{"compound": "CrPdFeNi3", "space_group": "R3m", "method": "r2SCAN meta-GGA", "remark": "not the ground state", "magnetic moment [μB per formula unit]": 8.90}
{"compound": "ZnBe3Te4", "space_group": "I-42m, tetragonal", "method": "r2SCAN+rVV10", "total magnetic moment [μB per formula unit]": 0.00}
{"compound": "Pt4B3", "space_group": "C2/c, monoclinic", "method": "r2SCAN meta-GGA", "net moment per formula unit [μB]": 0.00}
{"compound": "OsNbO4", "space_group": "P-421m", "method": "r2SCAN meta-GGA", "magnetic moment [μB per formula unit]": 0.00}